Simulation summary

We ran DFT-HSE06 on CdCN2 in R-3m (+4.5% shear strain between [0001] and [11-20]) and found that its calculated direct band gap is 3.673 eV, its E_strained − E_unstrained is 1.198 meV/atom and its τ is 0.640 GPa.
We ran DFT-HSE06 on CdHg3Te4 in I-42m, #121 and found that its calculated direct band gap is 0.278 eV.